{"formula": "Ta4Rh5", "case": "(100) film, about 8 Å thick ({110} on the underlying cubic axes), with Ru for the outermost Rh", "xc": "HSE06", "calculated VBM–CBM gap [eV]": 0.00}
{"formula": "tetragonal TiNbCu2Si4", "sg": "#99", "xc": "r²SCAN", "bulk modulus B0 [GPa]": 158}
{"formula": "Sr3In3Sn2", "sg": "Cmcm", "xc": "r²SCAN", "calculated Eg^SOC [eV]": 0.00}
{"formula": "Ta2WCr", "sg": "P4/mmm", "xc": "r²SCAN", "ρλ product along the least favorable axis [×10⁻¹⁶ Ω m²]": 14.4}
{"formula": "monoclinic La2NiSi2", "sg": "#12", "xc": "HSE06", "calculated VBM–CBM gap [eV]": 0.00}
{"formula": "CaScAlSiO6", "sg": "C2", "xc": "r²SCAN", "C11 [GPa]": 203, "C12 [GPa]": 87.1, "C13 [GPa]": 68.0, "C22 [GPa]": 187, "C23 [GPa]": 68.1, "C33 [GPa]": 276}
{"formula": "cubic Sr2MnTiO6", "sg": "#225", "xc": "r²SCAN+U", "per-axis rms displacement of Sr atoms from equilibrium at 0 K [Å]": 0.039, "per-axis rms displacement of Mn atoms from equilibrium at 0 K [Å]": 0.033, "per-axis rms displacement of Ti atoms from equilibrium at 0 K [Å]": 0.037, "per-axis rms displacement of O atoms from equilibrium at 0 K [Å]": 0.057}
{"formula": "triclinic SrZr(PO4)2", "sg": "#2", "case": "N-on-O substitution (N_O), site 2i at 0.19 0.42 0.97", "xc": "r²SCAN with HSE06 band edges", "E_CBM - E(2+/3+) [eV]": 5.53, "E(−/0) - E_VBM [eV]": 2.14, "E_CBM - E(−/0) [eV]": 3.95}
{"formula": "Y3.833Sc2.167WO12", "sg": "#148", "case": "random solid solution", "xc": "r²SCAN", "mixing enthalpy ΔH_mix [meV per atom]": 13.7, "Ω (regular solution model) [eV per shared site]": 0.187, "mass per unit volume [g cm⁻³]": 5.58, "volume in excess of the Vegard's law prediction [%]": 0.6}
{"formula": "hexagonal ruthenium(10-10) on a tetragonal zinc tin phosphide (101) substrate", "xc": "r²SCAN+rVV10", "shortest interatomic distance across the interface [Å]": 2.26, "potential step due to the interface dipole [eV]": -0.12}
{"formula": "B1 MgO", "case": "O 1s photoelectron line", "xc": "HSE06", "core-electron binding energy (CEBE) measured from the VB top [eV]": 526.76}
{"formula": "CsAgPb2F8", "sg": "P2/m", "xc": "r²SCAN", "formation energy per atom [eV/atom]": -2.20}
{"formula": "tetragonal Ti4Ir5Ga", "sg": "#123", "xc": "r²SCAN", "C11 [GPa]": 426, "C12 [GPa]": 129, "C13 [GPa]": 184, "C33 [GPa]": 356, "C44 [GPa]": 93.0, "C66 [GPa]": 76.6}
{"formula": "rhombohedral K4NpPu3S8", "sg": "#166", "xc": "r²SCAN+rVV10", "average partial charge on potassium by Bader partitioning [e]": 0.80, "average partial charge on neptunium by Bader partitioning [e]": 1.89, "average partial charge on plutonium by Bader partitioning [e]": 1.81, "average partial charge on sulfur by Bader partitioning [e]": -1.32}
{"formula": "rhombohedral La4Ir2Ag", "sg": "#166", "xc": "r²SCAN+rVV10", "bulk modulus B0 [GPa]": 34}
{"formula": "trigonal Zr3SSe3Te2", "sg": "#156", "case": "-2.4% biaxial strain in the (0001) plane", "xc": "SCAN", "electronic density of states near the Fermi level (within about 0.2 eV) [states/eV per atom]": 0.239}